DFT results

Crystal & Space group & Case & Method & Remark & Result \\
\hline
rhombohedral LiAuBr$_2$ & R$\bar{3}$m, no. 166 & - & r²SCAN+rVV10 & - & electron band mass 0.42 m_0 \\
Ti3Ni5 & P4/mmm & (110) surface, 4.3 Å film & r2SCAN meta-GGA & - & surface energy σ 1.95 J/m^2 \\
La2Cr2C2N & C2/m & - & r2SCAN meta-GGA & - & cell volume per atom 14.5 Å^3/atom \\
Si0.4375Ge0.5625/Si on Si0.25Ge0.75(001) & - & - & HSE06 with spin–orbit coupling & - & CBO (Si relative to Si$_{0.4375}$Ge$_{0.5625}$) -0.501 eV; VBO (Si$_{0.4375}$Ge$_{0.5625}$ relative to Si) 0.274 eV; calculated energy gap of Si$_{0.4375}$Ge$_{0.5625}$ 0.855 eV; calculated energy gap of Si 0.627 eV \\
orthorhombic bilayer calcium ruthenate(100) & Cmc2$_1$, no. 36 & O termination above Ca & r2SCAN meta-GGA & - & work function Φ 2.59 eV \\
a-Si$_{0.46}$La$_{0.26}$Sr$_{0.18}$Ti$_{0.1}$O$_{1.69}$ & - & - & r2SCAN meta-GGA & a learned potential made the glass & ΔE$_{form}$ -3.270 eV/atom \\
cubic CaCu$_3$Sn$_4$O$_{12}$ & Im$\bar{3}$, no. 204 & neutral vacant Sn site, 40 atoms per supercell & OFR2 & - & net spin magnetisation per cell 1.999 μ_B; largest atomic spin magnetic moment 0.192 μ_B \\
cubic BaSrInAsO$_6$ & F$\bar{4}$3m, no. 216 & - & GGA-PBEsol & - & lowest optical phonon frequency at Γ (imaginary shown as negative) -116.5 1/cm \\
monoclinic AgCuSb$_2$S$_4$ & P2$_1$/m, no. 11 & - & r²SCAN+D4 & - & mean surface energy of the equilibrium morphology 0.41 J/m^2; largest {hkl} Wulff area fraction 32 %; flatness of the equilibrium crystal shape 1.03; crystal elongation from the Wulff construction 1.15; particle sphericity from the Wulff construction 0.92; E$_f$ of a 5 nm nanoparticle -0.211 eV/atom \\
monoclinic Ca$_2$Ni$_3$O$_8$(110) & C2/m, no. 12 & O termination above O and Ca & r²SCAN+U & - & surface energy σ 1.25 J/m^2 \\
tetragonal FrCs$_2$ScF$_6$ & I4/m, no. 87 & - & GGA-PBEsol & - & static k value 11.4 \\
YSc2Pd4Zn & R-3m & (11-20) surface, 9.1 Å film & HSE06 hybrid DFT & doubtful: it includes the strain energy of another functional's geometry & surface energy σ 1.16 J/m^2 \\
trigonal CsDySnI$_6$ & P312, no. 149 & - & r²SCAN+rVV10 shifted to the HSE06 gap & - & n(0) 2.06; high-frequency relative permittivity 4.26; refractive index at 589 nm 2.19; birefringence in the long-wavelength limit 0.061; birefringence Δn at 589 nm 0.098; ν$_d$ 10 \\
hexagonal Ti$_4$AlC$_2$Se & P$\bar{6}$m2, no. 187 & - & SevenNet-l3i5 (machine-learned potential) & - & lowest optical phonon frequency at Γ (imaginary shown as negative) 87.92 1/cm \\
orthorhombic TaVW$_6$ & Cmmm, no. 65 & - & PET-OMat-S (machine-learned potential) & - & lowest optical phonon frequency at Γ (imaginary shown as negative) 133.9 1/cm \\
tetragonal La$_2$ZrPt$_4$Ga$_3$ & P$\bar{4}$m2, no. 115 & - & r2SCAN meta-GGA & - & La-5d N(E$_F$) per eV per La atom 0.87; La-4f N(E$_F$) per eV per La atom 0.10; Zr-4d N(E$_F$) per eV per Zr atom 1.25; Pt-5d N(E$_F$) per eV per Pt atom 0.43; Ga-4s N(E$_F$) per eV per Ga atom 0.042; Ga-4p N(E$_F$) per eV per Ga atom 0.45 \\
zinc-blende SiGe & F-43m & interstitial O next to interstitial O, an ordered alloy & HSE06 hybrid DFT & - & total magnetic moment in charge state 0 0 μ_B \\
trigonal SrZn$_2$As$_2$ & P$\bar{3}$m1, no. 164 & - & HSE06 with spin–orbit coupling & - & undoped Seebeck coefficient α at 600 K (scattering rate ∝ DOS) -120 μV K⁻¹; undoped Seebeck coefficient α at 900 K (scattering rate ∝ DOS) -114 μV K⁻¹ \\
orthorhombic Ti$_3$Zn$_2$In$_2$ & Cmmm, no. 65 & - & r2SCAN meta-GGA & - & elastic tensor component C$_{44}$ 51.7 GPa; elastic tensor component C$_{55}$ 80.7 GPa; elastic tensor component C$_{66}$ 81.4 GPa \\
monoclinic Cr$_7$Se$_8$ & C2/m, no. 12 & - & r2SCAN meta-GGA & - & closest Cr–Se contact distance 2.58 Å \\
triclinic YAg$_2$CuF$_8$ & P$\bar{1}$, no. 2 & - & r2SCAN meta-GGA & - & Ag atomic magnetic moment μ(Ag) -0.31 μ_B; Cu atomic magnetic moment μ(Cu) 0.71 μ_B \\
Co$_{0.45}$Fe$_{0.35}$Al$_{0.1}$B$_{0.1}$ metallic glass & - & - & r2SCAN meta-GGA & a learned potential made the glass & specific mass 7.50 g/cc \\
trigonal Rb$_2$NaIrCl$_6$ & P$\bar{3}$m1, no. 164 & - & r²SCAN+rVV10 shifted to the HSE06 gap & - & energy at which direct absorption first reaches 1 per micrometre 3.86 eV; calculated optical absorption onset relative to E$_g$ 0.34 eV; energy at which direct absorption first reaches 10 per micrometre 5.57 eV; α at 589 nm (direct transitions only) 0.00 per μm; ideal solar cell efficiency for a 0.5 μm thick absorber with direct absorption only 0.3 % \\
crystalline MoTaC$_2$/a-ZrO$_2$ & - & - & r2SCAN meta-GGA & a learned potential made the glass & Φ$_m$,vac (separated metal slab) 3.890 eV; unrelaxed interfacial separation energy per unit area 1.756 J/m^2 \\
monoclinic Al$_2$InSe$_2$S$_2$ & Cm, no. 8 & - & DFT-LDA & - & cell volume per atom 19.7 Å^3/atom \\
rhombohedral BaHfSb$_2$ & R$\bar{3}$m, no. 166 & - & r²SCAN+rVV10 & - & intraband plasma frequency 2.18 eV; Fermi velocity v$_F$ (rms) 5.79 ×10⁵ m/s; electrical resistivity times electron MFP 60.9 ×10⁻¹⁶ Ω m²; lowest plasma frequency ω$_p$ 1.95 eV; max. plasma freq. 2.29 eV; ρ × λ (best axis) 55.6 ×10⁻¹⁶ Ω m² \\
tetragonal Sc$_2$TiCo$_5$B$_2$ & P4/mbm, no. 127 & - & GGA-PBEsol & - & ΔE$_f$ -0.61 eV/atom \\
cubic Rb$_4$CePa$_3$O$_{12}$ & Im$\bar{3}$m, no. 229 & - & r2SCAN meta-GGA & - & EFG V$_{zz}$ (Rb) -0.06 ×10²¹ V/m²; rubidium electric field gradient (EFG) asymmetry parameter 0.00; unsigned quadrupole coupling constant (QCC) of Rb 0.206 MHz; highest NQR transition frequency for Rb 0.103 MHz; EFG V$_{zz}$ (Ce) 0.00 ×10²¹ V/m² \\
orthorhombic Li$_{10}$Rh$_2$H$_7$ & Pmm2, no. 25 & - & r2SCAN meta-GGA & - & cell volume per atom 10.0 Å^3/atom \\
tetragonal Ca$_2$Pt$_3$CuAl$_4$ & P$\bar{4}$m2, no. 115 & - & r2SCAN meta-GGA & - & real part of the dielectric function at 633 nm -14; dielectric loss factor ε″ at 633 nm wavelength 12 \\
orthorhombic CaZn$_3$In & Cmme, no. 67 & - & r2SCAN meta-GGA & - & Ca-3d N(E$_F$) per eV per Ca atom 0.49; Zn-3d N(E$_F$) per eV per Zn atom 0.008; In-5s N(E$_F$) per eV per In atom 0.045; In-5p N(E$_F$) per eV per In atom 0.45 \\
tetragonal RuPt & P4/mmm, no. 123 & neutral O interstitial, Pt-rich case, periodic cell with 32 atoms & TM & doubtful: it includes the strain energy of another functional's geometry & formation energy 1.88 eV \\